## CrCoSe2 (space group Pmm2, No. 25)
r2SCAN+rVV10 results
largest spin moment within a sphere: 2.93 μB